When NiSi$_{2}$P$_{3}$ (#9) is calculated with MACE-MPA-0 (machine-learned potential), the cell volume V (Z = 4) is 412.8 Å³ and the volume per atom is 17.20 Å³. When β-Ga$_{2}$Se$_{3}$ (#9) is calculated with PET-OMAD-S+D3(BJ) (machine-learned potential), the cell volume V is 460.3 Å³ and the number of formula units Z is 4. When CaZn$_{3}$S$_{4}$ (calcium zinc sulfide) (#38) is calculated with MACE-MPA-0 (machine-learned potential), the cell volume V is 382.1 Å³, the number of atoms in the cell is 16 and the volume per atom is 23.88 Å³. We ran r2SCAN meta-GGA on BaTiS$_{3}$ (barium titanium sulfide) (#9) and found that its cell volume V is 474.2 Å³, its number of formula units Z is 4 and its volume per atom is 23.71 Å³. When In$_{4}$As$_{3}$Se (#121) is calculated with r²SCAN+rVV10, the cell volume V is 472.2 Å³ and the number of atoms in the cell is 16. When Ag$_{3}$Cd$_{2}$RuO$_{6}$ (silver cadmium ruthenium oxide) (#12) is calculated with r2SCAN meta-GGA, the cell volume V is 350.9 Å³ and the number of formula units Z is 2. When alpha-FeP$_{4}$ is calculated with GGA-PBEsol, the cell volume V (Z = 6) is 421.5 Å³. We ran GGA-PBEsol on SiO2 (Fd-3m) and found that its cell volume V is 411.3 Å³, its number of formula units Z is 8 and its volume per atom is 17.14 Å³. We ran MACE-MPA-0 (machine-learned potential) on Pb$_{3}$Hg$_{3}$S$_{4}$Te$_{2}$ (#156) and found that its cell volume V (12 atoms) is 424.3 Å³. We ran r2SCAN meta-GGA on Mn$_{2}$GeO$_{6}$ (#162) and found that its cell volume V is 81.00 Å³ and its number of atoms in the cell is 9. When intermetallic LaY$_{5}$Cu$_{4}$ (#83) is calculated with r2SCAN meta-GGA, the cell volume V (Z = 1) is 240.8 Å³. We ran GGA-PBEsol on Sr$_{2}$GeO$_{4}$ (#139) and found that its cell volume V is 181.4 Å³ and its number of formula units Z is 2. We ran GGA-PBEsol on V$_{4}$GaS$_{8}$ (vanadium gallium sulfide) (#216) and found that its cell volume V is 880.2 Å³ and its number of atoms in the cell is 52. When Sn$_{5}$GeN$_{8}$ (#166) is calculated with GGA-PBEsol, the cell volume V (hexagonal axes) is 532.7 Å³ and the number of formula units Z is 3. When GaAl (R-3m) is calculated with GGA-PBEsol, the cell volume V (hexagonal axes) is 100.3 Å³ and the number of atoms in the cell is 6. When intermetallic MgLa$_{3}$Al$_{2}$ (#164) is calculated with r²SCAN+D4, the cell volume V is 342.0 Å³ and the number of formula units Z is 2.